Calculations on NbMo₃O₁₁ (space group P2₁/m, monoclinic) with r²SCAN+rVV10 yield a volume of the conventional unit cell (Z = 2) of 451.5 Å³. With MACE-MPA-0+D3(BJ) (machine-learned potential), we obtain for Hg₂Te₂SeS₃ (space group Cm, monoclinic) (remark: doubtful: it relaxed to a cell whose proportions differ from the given one's by over 8%) a unit cell volume of 408.4 Å³ and a number of formula units Z of 2. With PET-OMAD-S (machine-learned potential), we obtain for Au₂CdHfSn₂ (space group R3m, rhombohedral) a volume of the unit cell (hexagonal axes, 18 atoms) of 404.1 Å³ and a volume per atom of 22.45 Å³. With r²SCAN-L, we obtain for Sc₄SiGeTe₂ (space group P2/m, monoclinic) a unit cell volume of 185.0 Å³, a number of formula units Z of 1 and a volume per atom of 23.12 Å³.